Simulation summary

crystal; space group; theory; result
tetragonal Ca1 P2 Si1; I-42d, tetragonal; TASK; hole effective mass (harmonic mean over directions) 0.455 m_e
triclinic F5 Mn6 O7; P1, triclinic; r²SCAN+U; effective mass of electrons 2.40 m_e